[r²SCAN] tetragonal CaSmAlO₄ (I4mm, no. 107): volume = 11.5 Å³/atom
[r²SCAN] hexagonal Sc₅Ru₃ (P6₃/mcm, no. 193): volume = 18.8 Å³/atom
[r2SCAN+rVV10] rhombohedral Ag₃SeBr (R3m, no. 160): volume = 24.4 Å³/atom
[PBEsol] trigonal ordered Ba₀.₅Ca₀.₅Sb₂O₆ (P3̄1m, no. 162), +0.8% equibiaxial strain in (0001): volume = 14.8 Å³/atom